First-principles data

r2SCAN with independent particles and HSE06's gap, where absorption reaches 1 per μm run on Ba2ZrNbO6 [P-6m2], gap: HSE06, wavelength: 589, thickness: 500 (remark: by direct transitions alone, 0.58 eV above the indirect gap) finished: absorption onset (α = 1 μm⁻¹) = 2.32 eV
r2SCAN with independent particles and G0W0's gap, where absorption reaches 1 per μm run on HgSO4 [Cmcm] (remark: by direct transitions alone, 1.39 eV above the indirect gap) finished: absorption onset (α = 1 μm⁻¹) = 5.36 eV
r2SCAN with independent particles and G0W0's gap, where absorption reaches 1 per μm run on Mg2CdTe3 [Cc] finished: absorption onset (α = 1 μm⁻¹) = 3.30 eV